Simulation summary

r2SCAN meta-GGA run on Cs2U3HfO12 in R-3m finished: computed minimum direct band gap = 2.08 eV, computed energy gap including spin-orbit interaction = 1.63 eV